Calculated properties

Formula & Symmetry & Method & Remark & Total magnetic moment per formula unit [μB] \\
\hline
L10 AgAu & P4/mmm & r²SCAN & - & 0.00 \\
V$_2$Mo$_5$S$_{13}$ & R3 & LDA & - & 0.00 \\
Ti$_3$NbIn & Cmcm & r²SCAN & - & 1.9 \\
NiGe$_2$ (nickel digermanide) & Cmce & PBEsol & - & 0.00 \\
Li$_2$Sc$_2$TiGa$_2$H$_4$ & I4/mmm & r²SCAN & - & 0.00 \\
LiPd$_2$In & Fm-3m & r²SCAN & - & 0.00 \\
Fe$_4$BeP & I422 & PBE & - & 7.9 \\
PrAgAsP & Pnma & r2SCAN+rVV10 & 4f moments left out & 0.00 \\
MnP-type IrSi & Pnma & rev-vdW-DF2 & - & 0.00 \\
Ta$_2$O$_5$ (ditantalum pentoxide) & C2/c & HSE06 & - & 0.00 \\
BeO (beryllium monoxide) & I4$_1$md & r²SCAN & - & 0.00 \\
BiTeBr (bismuth tellurium bromide) & P3m1 & vdW-DF-cx & - & 0.00 \\
FeCo9Ni2 & P3m1 & PBEsol+SOC & another spin order may be lower & 18.12 \\
NaCu2S2 & R3m & r²SCAN & - & 0.00 \\
MgTi$_3$N & Pm-3m & r²SCAN & - & 0.00 \\
Sr$_2$MgP$_2$ & Ibam & HSE06 & - & 0.00 \\